[r²SCAN] Sc3BSb (Pm-3m, No. 221): interband ε2 (3 eV) = 21, interband ε2 (5 eV) = 9.5
[r²SCAN] RhCuAl2 (Cmme, No. 67): interband ε2 (3 eV) = 17, interband ε2 (5 eV) = 9.8
[r²SCAN] LaAu2Al3 (P6/mmm, No. 191): interband ε2 (3 eV) = 11, interband ε2 (5 eV) = 7.1
[r2SCAN+rVV10] PdAlTe4 (C2/m): interband ε2 (3 eV) = 8.3, interband ε2 (5 eV) = 7.2
[r²SCAN] MgNiPt2 (I4/mmm, No. 139): interband ε2 (3 eV) = 14, interband ε2 (5 eV) = 5.4
[r²SCAN] Sc2Zn2Al (P4/mbm, No. 127): interband ε2 (3 eV) = 7.5, interband ε2 (5 eV) = 11
[r²SCAN] Ba2Ag3GaGe4 (P-4m2, No. 115): interband ε2 (0.5 eV) = 70, interband ε2 (0.75 eV) = 36, interband ε2 (1 eV) = 22, interband ε2 (1.25 eV) = 14, interband ε2 (1.5 eV) = 13, interband ε2 (2 eV) = 12
[r²SCAN] Rh14CuZn (P4/mmm, No. 123): interband ε2 (3 eV) = 16, interband ε2 (5 eV) = 4.3